{"formula": "K3Sc3SnS8", "sg": "R-3m", "case": "at 300 K", "xc": "r2SCAN", "frequency below which heat is carried in 100 nm grains (50%) [cm-1]": 65, "frequency below which heat is carried in 100 nm grains (90%) [cm-1]": 249}
{"formula": "orthorhombic RbAgSe4", "sg": "#19", "case": "300 K", "xc": "r²SCAN+rVV10", "frequency below which heat is carried in 100 nm grains (50%) [cm-1]": 23, "frequency below which heat is carried in 100 nm grains (90%) [cm-1]": 55}
{"formula": "rhombohedral Ni3PdO6", "sg": "#146", "case": "600 K", "xc": "r²SCAN+U", "frequency below which heat is carried in 100 nm grains (50%) [cm-1]": 113, "frequency below which heat is carried in 100 nm grains (90%) [cm-1]": 210}
{"formula": "tetragonal Ti3Ni4Bi4", "sg": "#121", "case": "600 K", "xc": "r2SCAN", "frequency below which heat is carried in 100 nm grains (50%) [cm-1]": 53, "frequency below which heat is carried in 100 nm grains (90%) [cm-1]": 108}
{"formula": "VSb2Se4", "sg": "C2/m", "case": "at 600 K", "xc": "r²SCAN+rVV10", "frequency below which heat is carried in 100 nm grains (50%) [cm-1]": 39, "frequency below which heat is carried in 100 nm grains (90%) [cm-1]": 99}
{"formula": "hexagonal Ba5Ru2O9Cl2", "sg": "#194", "case": "300 K", "xc": "r2SCAN", "frequency below which heat is carried in 100 nm grains (50%) [cm-1]": 45, "frequency below which heat is carried in 100 nm grains (90%) [cm-1]": 397}
{"formula": "βII-lithium manganese silicate", "case": "300 K", "xc": "r²SCAN+U", "frequency below which heat is carried in 100 nm grains (50%) [cm-1]": 93, "frequency below which heat is carried in 100 nm grains (90%) [cm-1]": 230}
{"formula": "monoclinic Ba2Hf3O8", "sg": "#12", "case": "600 K", "xc": "r2SCAN", "frequency below which heat is carried in 100 nm grains (50%) [cm-1]": 53, "frequency below which heat is carried in 100 nm grains (90%) [cm-1]": 190}
{"formula": "monoclinic Cd2Sn2Sb3As", "sg": "#5", "case": "600 K", "xc": "r²SCAN+rVV10", "frequency below which heat is carried in 100 nm grains (50%) [cm-1]": 33, "frequency below which heat is carried in 100 nm grains (90%) [cm-1]": 92}
{"formula": "orthorhombic CaNi(AsO4)(OH)", "sg": "#19", "case": "300 K", "xc": "r²SCAN+U", "frequency below which heat is carried in 100 nm grains (50%) [cm-1]": 71, "frequency below which heat is carried in 100 nm grains (90%) [cm-1]": 153}
{"formula": "rhombohedral CoCr(BO3)2", "sg": "#148", "case": "600 K", "xc": "r²SCAN+U", "frequency below which heat is carried in 100 nm grains (50%) [cm-1]": 172, "frequency below which heat is carried in 100 nm grains (90%) [cm-1]": 332}
{"formula": "Na4RuH6", "sg": "R-3c", "case": "at 300 K", "xc": "r2SCAN", "frequency below which heat is carried in 100 nm grains (50%) [cm-1]": 64, "frequency below which heat is carried in 100 nm grains (90%) [cm-1]": 166}